Computed values

CN2NbTi2 (I4mm, No. 107); PBE+rVV10L (remark: doubtful: it includes the strain energy of another functional's geometry); energy of formation: -1.4 eV per atom